Zn2Cd2MgO5 (R3m, rhombohedral), under biaxial strain of +2% in the (10-10) plane
functional: r²SCAN
calculated band-gap energy: 0.62 eV